Formula, Functional, Interfacial energy σ [J/m²]
Gd3Si5/GaSb(001) interface, DFT (r2SCAN), 0.28
YC2/SiGe(110) interface, DFT (r2SCAN), 0.01
La3S4 on 3C-SiC(110), DFT (r2SCAN), 2.45
Ta2AlC/InGaP2(110) interface, DFT (r2SCAN), 0.53
Ti3SiC2/CdTe(001) interface, DFT (r2SCAN), -0.83
ErPt3/AlGaN2(000-1) interface, DFT (r2SCAN), 1.40
CuZn/6H-SiC(0001) interface, DFT (r2SCAN), 2.27
Hf5Ga3/AlGaAs2(001) interface, DFT (r2SCAN), 0.10
PtZn/GaN(000-1) interface, DFT (r2SCAN), 1.23
Sb/CdZnTe2(001) interface, DFT (r2SCAN), 0.62
Zr5Si3 on AlGaSb2(001), DFT (r2SCAN), 0.50
"α-FeSi2/Si(001) interface, with Zr segregation", DFT (r2SCAN), 0.76
HfGe2/ZnO(0001) interface, DFT (r2SCAN), -2.61
Ir/GaP(110) interface, DFT (r2SCAN), 0.625
HfMo2/GaSb(001) interface, DFT (r2SCAN), 0.65
TiN/3C-SiC(110) interface, DFT (r2SCAN), 1.61